Calculated properties

With PET-OMat-S (machine-learned potential), we obtain for SiGeO4 (space group P21212) a cell volume of 104.2 Å³ and a number of formula units Z of 2.

With r²SCAN, we obtain for ScYGe (space group I4/mmm) a cell volume (12 atoms) of 279.1 Å³.